HSE06 run on trigonal tantalum dioxyfluoride (TaO2F) (P3_121) finished: unit cell volume = 179.8 Å³, number of atoms in the cell = 12, volume per atom = 14.98 Å³
r2SCAN run on tetragonal Ta4Mo (I4/mmm) finished: unit cell volume = 174.7 Å³, number of atoms in the cell = 10, volume per atom = 17.47 Å³